[HSE06] Hg2SiSe4 [I-42m], on the lattice of Hg2SiS4: theoretical smallest direct gap = 1.873 eV, shear modulus (Hill average) = 14.49 GPa, Young's modulus (Hill average) = 39.67 GPa, elastic constant C11 = 69.97 GPa, elastic constant C12 = 34.26 GPa, elastic constant C13 = 47.01 GPa
[r²SCAN+SOC] orthorhombic CaTi2O5 [Pbam, #55], electrons: Seebeck coefficient at 600 K (doping 1e+18 per cm³) = -757 μV/K, Seebeck coefficient at 600 K (doping 1e+19 per cm³) = -559 μV/K, Seebeck coefficient at 600 K (doping 1e+20 per cm³) = -361 μV/K, Seebeck coefficient at 600 K (doping 1e+21 per cm³) = -164 μV/K
[r²SCAN+rVV10] Pa-3 CuS2(100) on Fm-3m CaSe(100) (remark: this method failed a lab check: work of separation): work of separation = 0.675 J/m²
[r²SCAN+U] orthorhombic La3CoO6 [Cmc2_1, #36], T/K = 600: cubic forces at classical thermal displacements percent of harmonic = 26, four phonon percent of heat carrying phonons scattering = 12, tunnelling percent of conductivity = 33
[HISS+SOC] monoclinic ordered Sr0.5Ca0.5Mg [C2/m, #12]: density of states within about 0.4 eV of the Fermi level = 0.706 states/eV per atom
[r2SCAN] hexagonal Ba5Al5P [P-6m2, #187]: states at the Fermi level = 0.20 per eV per atom
[r2SCAN] tetragonal ScPdLiAl [I-4m2, #119]: density of states within about 0.2 eV of the Fermi level = 0.724 states/eV per atom, mean Fermi velocity = 3.439 10⁵ m/s, shear modulus (Hill average) = 48.73 GPa, Young's modulus (Hill average) = 125.2 GPa, Poisson's ratio (Hill average) = 0.284, longitudinal speed of sound in a polycrystal = 5.798 km/s
[r²SCAN+U] WMoO4 [Cmmm]: bulk modulus = 234 GPa
[r²SCAN+rVV10] M-type YTaO4 (110), 9.5 Å thick: surface ionization energy = 5.51 eV
[GW (G0W0@r²SCAN)] trigonal ZrS2O6 [P-3m1, #164], keeping the ZrSe2O6 lattice: theoretical band gap = 5.32 eV
[HSE06+SOC] trigonal PbBAsO5 [P3_1, #144], electrons: highest power factor over relaxation time (300 K) = 11 ×10¹⁰ W/(m K² s), highest power factor over relaxation time (600 K) = 20 ×10¹⁰ W/(m K² s), highest power factor over relaxation time (900 K) = 25 ×10¹⁰ W/(m K² s)
[the study of adsorption in HSE06+D4 (starting from r²SCAN's structures)] Zr3InC2 MAX phase (0001): adsorption energy of H by HSE06+D4 = -1.62 eV
[HSE06] hexagonal KLiCdH4 [P6_3, #173]: theoretical band gap = 5.12 eV
[r²SCAN+SOC] orthorhombic RbMnO4 [Pnma, #62], holes (remark: The holes are so heavy that they may hop rather than move in bands, which the calculation assumes): highest power factor over relaxation time (300 K) = 8.5 ×10¹⁰ W/(m K² s), highest power factor over relaxation time (600 K) = 12 ×10¹⁰ W/(m K² s), highest power factor over relaxation time (900 K) = 12 ×10¹⁰ W/(m K² s)
[r2SCAN] tetragonal Pd9GaSn2 [P4/mmm, #123]: unscreened plasma energy of free electrons = 3.65 eV, least unscreened plasma energy over polarisations = 3.59 eV, plasmonic quality −ε1/ε2 at 633 nm = 0.23, sunlight absorbed by an opaque piece = 37 %, daylight through a 10 nm film = 15 %, width of hyperbolic range = 0.00 eV
[r²SCAN+rVV10 shifted to the HSE06 gap] tetragonal ordered Ag3Ta0.5Nb0.5Te4 [P-4m2, #115]: refractive index at long wavelengths = 2.80, electronic permittivity = 7.85, refractive index at 589 nm = 3.37, birefringence at long wavelengths = 0.001, birefringence at 589 nm = 0.008, onset of direct absorption at 1 per μm = 2.23 eV